DFT results

r2SCAN+U+rVV10 gives Na$_{2}$MnBr$_{2}$Cl$_{2}$ (#65) a Mn–Cl nearest-neighbor distance of 2.56 Å, a Mn–Br nearest-neighbor distance of 2.71 Å and a Na–Cl nearest-neighbor distance of 2.77 Å.
r2SCAN+rVV10 gives vacancy-ordered double perovskite Cs$_{2}$TeBr$_{6}$ a Te–Br nearest-neighbor distance of 2.72 Å and a Cs–Br nearest-neighbor distance of 3.84 Å.
r2SCAN gives epsilon-Bi$_{2}$O$_{3}$ a Bi–O nearest-neighbor distance of 2.09 Å.
r2SCAN predicts that the barium titanium tantalum oxide Ba$_{2}$Ti$_{3}$Ta$_{4}$O$_{18}$ (#14) has a Ti–O nearest-neighbor distance of 1.82 Å, a Ta–O nearest-neighbor distance of 1.88 Å and a Ba–O nearest-neighbor distance of 2.84 Å.
r2SCAN+U gives the iron indium chromium oxide FeInCr$_{2}$O$_{8}$ (#12) a Cr–O nearest-neighbor distance of 1.65 Å, a Fe–O nearest-neighbor distance of 1.94 Å and an In–O nearest-neighbor distance of 2.13 Å.
r2SCAN gives CaEuNCl (#160) a Ca–N nearest-neighbor distance of 2.48 Å, a Eu–N nearest-neighbor distance of 2.50 Å and a Ca–Cl nearest-neighbor distance of 2.91 Å.
r2SCAN gives V2CoSi (Ama2) a V–V nearest-neighbor distance of 2.24 Å, a V–Co nearest-neighbor distance of 2.28 Å and a Co–Si nearest-neighbor distance of 2.48 Å.
r2SCAN gives the palladium bismuth telluride Pd$_{5}$BiTe (#123) a Pd–Te nearest-neighbor distance of 2.66 Å, a Pd–Bi nearest-neighbor distance of 2.88 Å and a Pd–Pd nearest-neighbor distance of 2.88 Å.
r2SCAN+rVV10 predicts that the lead europium iodide PbEu$_{2}$I$_{6}$ (#166) has a Eu–I nearest-neighbor distance of 3.23 Å and a Pb–I nearest-neighbor distance of 3.24 Å.
r2SCAN gives intermetallic Fe$_{5}$Ir$_{4}$ (#139) a Fe–Ir nearest-neighbor distance of 2.59 Å and a Fe–Fe nearest-neighbor distance of 2.62 Å.
r2SCAN gives the lanthanum magnesium gold silicide La$_{3}$Mg$_{2}$Au$_{2}$Si$_{4}$ (#71) a Si–Si nearest-neighbor distance of 2.39 Å, an Au–Si nearest-neighbor distance of 2.48 Å, a Mg–Si nearest-neighbor distance of 2.74 Å, a La–Au nearest-neighbor distance of 3.23 Å and a La–Si nearest-neighbor distance of 3.28 Å.
r2SCAN+rVV10 predicts that C$_{15}$H$_{10}$BrClO$_{3}$ (#2) has a C–H nearest-neighbor distance of 1.08 Å, a C–O nearest-neighbor distance of 1.21 Å, a C–C nearest-neighbor distance of 1.38 Å, a C–Cl nearest-neighbor distance of 1.74 Å and a C–Br nearest-neighbor distance of 1.90 Å.
r2SCAN predicts that Zr5Ru4Ag (P4/mmm) has a Zr–Ru nearest-neighbor distance of 2.82 Å and a Zr–Ag nearest-neighbor distance of 3.00 Å.
r2SCAN predicts that the strontium copper manganese sulfide SrCuMnS$_{3}$ (#11) has a Cu–S nearest-neighbor distance of 2.27 Å, a Mn–S nearest-neighbor distance of 2.49 Å and a Sr–S nearest-neighbor distance of 2.99 Å.
r2SCAN gives intermetallic SrIr$_{2}$Zn$_{9}$ (#141) an Ir–Zn nearest-neighbor distance of 2.57 Å and a Sr–Zn nearest-neighbor distance of 3.35 Å.
r2SCAN+rVV10 predicts that RbPbPSe$_{4}$ (#11) has a P–Se nearest-neighbor distance of 2.20 Å, a Pb–Se nearest-neighbor distance of 3.03 Å and a Rb–Se nearest-neighbor distance of 3.47 Å.
r2SCAN predicts that the palladium boride Pd$_{3}$B (#62) has a Pd–B nearest-neighbor distance of 2.14 Å.
r2SCAN gives intermetallic Sr$_{2}$Ir$_{3}$PdGa$_{4}$ (#115) an Ir–Ga nearest-neighbor distance of 2.52 Å, a Pd–Ga nearest-neighbor distance of 2.52 Å and a Sr–Ga nearest-neighbor distance of 3.30 Å.
r2SCAN gives intermetallic Mn$_{2}$NiAl (#216) a Mn–Al nearest-neighbor distance of 2.56 Å, a Mn–Mn nearest-neighbor distance of 2.56 Å and a Mn–Ni nearest-neighbor distance of 2.56 Å.
r2SCAN gives YIr2Al10 (Cmcm) an Ir–Al nearest-neighbor distance of 2.57 Å, an Al–Al nearest-neighbor distance of 2.64 Å and an Y–Al nearest-neighbor distance of 3.12 Å.
r2SCAN gives Li2AgPtF8 (Cmmm) a Pt–F nearest-neighbor distance of 1.94 Å, a Li–F nearest-neighbor distance of 2.01 Å and an Ag–F nearest-neighbor distance of 2.03 Å.
r2SCAN+rVV10 gives AcAsSe (P4/nmm) an As–As nearest-neighbor distance of 2.96 Å and an Ac–Se nearest-neighbor distance of 3.09 Å.
r2SCAN gives intermetallic Nb$_{12}$Ga$_{3}$Sn (#47) a Nb–Nb nearest-neighbor distance of 2.49 Å, a Nb–Ga nearest-neighbor distance of 2.84 Å and a Nb–Sn nearest-neighbor distance of 2.93 Å.
r2SCAN predicts that the nickel copper germanide Ni$_{9}$CuGe$_{2}$ (#123) has a Ni–Ge nearest-neighbor distance of 2.47 Å, a Ni–Cu nearest-neighbor distance of 2.48 Å and a Ni–Ni nearest-neighbor distance of 2.48 Å.
r2SCAN+rVV10 predicts that the thallium lanthanum actinium selenide Tl$_{2}$LaAcSe$_{4}$ (#10) has a La–Se nearest-neighbor distance of 3.03 Å, an Ac–Se nearest-neighbor distance of 3.09 Å and a Tl–Se nearest-neighbor distance of 3.32 Å.
r2SCAN gives the silver telluride Ag$_{2}$Te (#129) an Ag–Te nearest-neighbor distance of 2.91 Å and an Ag–Ag nearest-neighbor distance of 2.96 Å.
r2SCAN predicts that Fr$_{3}$PoF$_{8}$ (#121) has a Po–F nearest-neighbor distance of 2.15 Å and a Fr–F nearest-neighbor distance of 3.01 Å.
r2SCAN+rVV10 predicts that Tl2PmDyS4 (P2/m) has a Dy–S nearest-neighbor distance of 2.75 Å, a Pm–S nearest-neighbor distance of 2.81 Å and a Tl–S nearest-neighbor distance of 3.19 Å.
r2SCAN gives ScAuZn (P-6m2) an Au–Zn nearest-neighbor distance of 2.56 Å and a Sc–Au nearest-neighbor distance of 3.01 Å.
r2SCAN gives intermetallic Sm$_{2}$MnGa$_{6}$ (#225) a Mn–Ga nearest-neighbor distance of 2.50 Å and a Sm–Ga nearest-neighbor distance of 3.13 Å.
r2SCAN+rVV10 predicts that the barium rhodium indium nitride Ba$_{2}$RhInN (#123) has a Rh–N nearest-neighbor distance of 1.89 Å, a Ba–N nearest-neighbor distance of 2.96 Å and a Ba–In nearest-neighbor distance of 3.51 Å.
r2SCAN predicts that the lithium indium protactinium sulfide LiIn$_{2}$PaS$_{6}$ (#146) has an In–S nearest-neighbor distance of 2.56 Å, a Li–S nearest-neighbor distance of 2.58 Å and a Pa–S nearest-neighbor distance of 2.65 Å.